We ran r2SCAN + SOC on C9H14BrN (P21, No. 4) and found that its hole-band spin splitting is 2 meV and its energy separation of the spin-split conduction bands is 0.00 meV.
When MgOsO4 (Cmmm) is calculated with r2SCAN + SOC, the hole-band spin splitting is 0.00 meV, the valence-band linear Rashba/Dresselhaus spin-splitting coefficient is 0.00 eV Å, the energy separation of the spin-split conduction bands is 0.00 meV and the linear spin-splitting coefficient of the conduction band is 0.00 eV Å.
When C4H3N3 (Pc, No. 7) is calculated with r2SCAN + SOC, the hole-band spin splitting is 0.00 meV and the energy separation of the spin-split conduction bands is 0.00 meV.
When KBaLaF6 (P-6, No. 174) is calculated with r2SCAN + SOC, the hole-band spin splitting is 0.00 meV and the energy separation of the spin-split conduction bands is 0.00 meV.
When Ba3SrSn2 (Ibam, No. 72) is calculated with r2SCAN + SOC, the hole-band spin splitting is 0.00 meV, the valence-band linear Rashba/Dresselhaus spin-splitting coefficient is 0.00 eV Å, the energy separation of the spin-split conduction bands is 0.00 meV and the linear spin-splitting coefficient of the conduction band is 0.00 eV Å.
When C3H9SBr (P21/m) is calculated with r2SCAN + SOC, the hole-band spin splitting is 0.00 meV, the valence-band linear Rashba/Dresselhaus spin-splitting coefficient is 0.00 eV Å, the energy separation of the spin-split conduction bands is 0.00 meV and the linear spin-splitting coefficient of the conduction band is 0.00 eV Å.
When GeAs2Te4 (R-3m, No. 166) is calculated with r2SCAN + SOC, the hole-band spin splitting is 0.00 meV, the valence-band linear Rashba/Dresselhaus spin-splitting coefficient is 0.00 eV Å, the energy separation of the spin-split conduction bands is 0.00 meV and the linear spin-splitting coefficient of the conduction band is 0.00 eV Å.
We ran r2SCAN + SOC on AlPSe2S2 (P222) and found that its hole-band spin splitting is 0.00 meV and its energy separation of the spin-split conduction bands is 0.00 meV.